Computed values

r2SCAN predicts that AgZn$_2$Al [R3m, No. 160] has an energy above hull (E$_{hull}$) of 44 meV/atom, a cohesive energy of the solid of 2.34 eV/atom, a density of states at the Fermi energy of 0.27 per eV per atom, a bare electronic specific heat coefficient γ of 2.52 mJ/(mol K²) and a ρ of 7.11 g cm⁻³.
r2SCAN gives PdAlIrO$_6$ [P$\bar{3}$1c, No. 163] an energy above hull (E$_{hull}$) of 84 meV/atom, a cohesive energy of the solid of 4.86 eV/atom, a density of states at the Fermi energy of 0.32 per eV per atom, a bare electronic specific heat coefficient γ of 6.84 mJ/(mol K²), a ρ of 7.80 g cm⁻³ and an E$_{form}$ (SOC) of -1.334 eV/atom.
r2SCAN+rVV10 predicts that IrBi₂ [P2₁/c] has an energy above hull (E$_{hull}$) of 0.0 meV/atom, a cohesive energy of the solid of 4.29 eV/atom, a density of states at the Fermi energy of 0.07 per eV per atom, a bare electronic specific heat coefficient γ of 0.51 mJ/(mol K²), a ρ of 13.68 g cm⁻³ and an E$_{form}$ (SOC) of 0.013 eV/atom.
r2SCAN+rVV10 gives BaSnS3 [Pnma] a S$_{vib}$(50 K) of 18.5 J/(mol K), a S$_{vib}$(100 K) of 56.0 J/(mol K), a S$_{vib}$(200 K) of 119.5 J/(mol K), a S$_{vib}$(298 K) of 164.5 J/(mol K), a S$_{vib}$(600 K) of 248.0 J/(mol K) and a S$_{vib}$(1000 K) of 311.0 J/(mol K).
r2SCAN predicts that MgPtSn [Pnma, No. 62] has an energy above hull (E$_{hull}$) of 92 meV/atom, a cohesive energy of the solid of 4.19 eV/atom, a density of states at the Fermi energy of 0.25 per eV per atom, a bare electronic specific heat coefficient γ of 1.77 mJ/(mol K²), a ρ of 9.57 g cm⁻³ and an E$_{form}$ (SOC) of -0.615 eV/atom.
PBEsol+DMFT gives Ca2Co2AgAuGe4 [C222] (remark: not the ground state) a Sommerfeld coefficient γ of 43.69 mJ/(mol K²).
r2SCAN+rVV10, harmonic, at constant volume predicts that AuSb [Fm$\bar{3}$m, No. 225] has an isochoric heat capacity at 298 K from r2SCAN harmonic lattice dynamics of 49.0 J/(mol K).
PBEsol+DMFT predicts that Zr8Co4SnSb3 [Cm] has a Sommerfeld coefficient γ of 32.56 mJ/(mol K²).
PBEsol+DMFT gives Cr$_5$Al$_2$C$_3$ [R$\bar{3}$m, No. 166] a Sommerfeld coefficient γ of 39.45 mJ/(mol K²).
r2SCAN gives Y2AgZnAs2O2 [P-4m2] a S$_{vib}$(50 K) of 36.0 J/(mol K), a S$_{vib}$(100 K) of 96.0 J/(mol K), a S$_{vib}$(200 K) of 192.0 J/(mol K), a S$_{vib}$(298 K) of 260.0 J/(mol K), a S$_{vib}$(600 K) of 391.2 J/(mol K) and a S$_{vib}$(1000 K) of 491.2 J/(mol K).
r2SCAN gives Mg$_8$NiZn$_2$ [C2/m, No. 12] an energy above hull (E$_{hull}$) of 66 meV/atom, a cohesive energy of the solid of 1.97 eV/atom, a density of states at the Fermi energy of 0.32 per eV per atom, a bare electronic specific heat coefficient γ of 8.1 mJ/(mol K²) and a ρ of 3.04 g cm⁻³.
PBEsol+DMFT gives Ti$_2$MoSe$_2$Te$_4$ [P3m1, No. 156] a Sommerfeld coefficient γ of 10.143 mJ/(mol K²).
PBEsol+DMFT predicts that Y$_5$MoWS$_{12}$ [C2, No. 5] has a Sommerfeld coefficient γ of 49.02 mJ/(mol K²).
r2SCAN predicts that Mn$_4$GeP [Pnma, No. 62] has an energy above hull (E$_{hull}$) of 4 meV/atom, a cohesive energy of the solid of 3.75 eV/atom, a density of states at the Fermi energy of 0.30 per eV per atom, a bare electronic specific heat coefficient γ of 4.32 mJ/(mol K²) and a ρ of 6.47 g cm⁻³.
r2SCAN predicts that TaNbWMn [P4mm, No. 99] has an energy above hull (E$_{hull}$) of 91 meV/atom, a cohesive energy of the solid of 6.40 eV/atom, a density of states at the Fermi energy of 0.60 per eV per atom, a bare electronic specific heat coefficient γ of 5.64 mJ/(mol K²), a ρ of 13.64 g cm⁻³ and an E$_{form}$ (SOC) of -0.004 eV/atom.
PBEsol predicts that CaScSe$_2$ [P4/mmm, No. 123] has a frequency of the lowest Γ-point optical mode (negative values denote imaginary frequencies) of 87.33 cm⁻¹, a mean coefficient of linear thermal expansion at T = 300 K of 15.51 ppm/°C, a linear thermal expansivity normal to the c-axis at 300 K of 15.63 ppm/°C, a linear thermal expansivity along c at 300 K of 15.28 ppm/°C, a heat-capacity-weighted average of the mode Grüneisen parameters at 300 K of 1.781 and a Cp (300 K) of 98.00 J/(mol K).
PBEsol+DMFT predicts that NbMn$_8$Fe$_3$ [P3m1, No. 156] (lattice fixed to that of NbMn$_8$Ru$_3$) has a Sommerfeld coefficient γ of 62.71 mJ/(mol K²).
r2SCAN predicts that LaPt [Cmcm, No. 63] has a specific heat capacity at 300 K of 0.153 kJ/(kg K) and a molar electronic heat capacity C$_e$ of 1.0 J/(mol K).
PBEsol+DMFT gives Ni$_2$BiS [Pmma, No. 51] a Sommerfeld coefficient γ of 8.064 mJ/(mol K²).
r2SCAN+rVV10 predicts that BaCuSb$_2$Te$_4$ [Cmcm, No. 63] has an energy above hull (E$_{hull}$) of 105 meV/atom, a cohesive energy of the solid of 3.25 eV/atom, a density of states at the Fermi energy of 0.19 per eV per atom, a bare electronic specific heat coefficient γ of 3.68 mJ/(mol K²), a ρ of 6.30 g cm⁻³ and an E$_{form}$ (SOC) of -0.501 eV/atom.
r2SCAN+U predicts that Cr$_2$TeO$_6$ [P4$_2$/mnm, No. 136] has a S$_{vib}$(50 K) of 2.7 J/(mol K), a S$_{vib}$(100 K) of 19.8 J/(mol K), a S$_{vib}$(200 K) of 73.8 J/(mol K), a S$_{vib}$(298 K) of 127.8 J/(mol K), a S$_{vib}$(600 K) of 255.6 J/(mol K) and a S$_{vib}$(1000 K) of 362.7 J/(mol K).
r2SCAN+U gives Cs2AcCo2O6 [R-3m] an energy above hull (E$_{hull}$) of 136 meV/atom, a density of states at the Fermi energy of 0.40 per eV per atom, a bare electronic specific heat coefficient γ of 10.3 mJ/(mol K²), a ρ of 5.13 g cm⁻³ and an E$_{form}$ (SOC) of -1.785 eV/atom.
PBEsol+DMFT gives MoRu2Ni [P4/mmm] a Sommerfeld coefficient γ of 7.596 mJ/(mol K²).
r2SCAN, harmonic gives Ti$_3$O$_4$ [Pnma, No. 62] a r2SCAN first phonon gap ω$_{top}$/ω$_{bottom}$ (no gap = 1) of 1, a r2SCAN ZPE of 77.3 meV/atom, a harmonic vibrational entropy at 298 K from r2SCAN of 92.4 J/(mol K) and a C$_V$ per unit volume at 298 K (r²SCAN, harmonic) of 3.22 MJ/(m³·K).
PBEsol+DMFT gives W$_2$Co$_3$Pt$_4$ [C2/m, No. 12] a Sommerfeld coefficient γ of 43.137 mJ/(mol K²).
r2SCAN+rVV10 predicts that CaCoSn [P4/nmm, No. 129] has an energy above hull (E$_{hull}$) of 180 meV/atom, a cohesive energy of the solid of 3.89 eV/atom, a density of states at the Fermi energy of 0.41 per eV per atom, a bare electronic specific heat coefficient γ of 2.88 mJ/(mol K²), a ρ of 5.30 g cm⁻³ and an E$_{form}$ (SOC) of -0.335 eV/atom.
PBEsol+DMFT predicts that Sc2RuCo3 [R-3m] has a Sommerfeld coefficient γ of 30.120 mJ/(mol K²).
r2SCAN gives Y2AgIn8 [P4/mmm] an energy above hull (E$_{hull}$) of 24 meV/atom, a cohesive energy of the solid of 3.13 eV/atom, a density of states at the Fermi energy of 0.37 per eV per atom, a bare electronic specific heat coefficient γ of 9.5 mJ/(mol K²) and a ρ of 7.40 g cm⁻³.
PBEsol+DMFT gives Ni9PdSn2 [P4/mmm] a Sommerfeld coefficient γ of 67.07 mJ/(mol K²).
r2SCAN predicts that Sr$_2$PdZn$_3$ [Fmmm, No. 69] has an energy above hull (E$_{hull}$) of 16 meV/atom, a cohesive energy of the solid of 2.41 eV/atom, a density of states at the Fermi energy of 0.47 per eV per atom, a bare electronic specific heat coefficient γ of 6.60 mJ/(mol K²) and a ρ of 5.40 g cm⁻³.
r2SCAN gives Sc$_2$SbSe [P$\bar{6}$m2, No. 187] an energy above hull (E$_{hull}$) of 44 meV/atom, a cohesive energy of the solid of 4.73 eV/atom, a density of states at the Fermi energy of 0.45 per eV per atom, a bare electronic specific heat coefficient γ of 4.28 mJ/(mol K²), a ρ of 5.15 g cm⁻³ and an E$_{form}$ (SOC) of -1.449 eV/atom.
r2SCAN+rVV10 gives a-Ge$_{20}$S$_{42}$Te$_{38}$ (remark: a learned potential made the glass; the alloy has partly unmixed) a vibrational entropy at 300 K of 4.67 k_B per atom and a phonon zero-point energy of 32.5 meV/atom.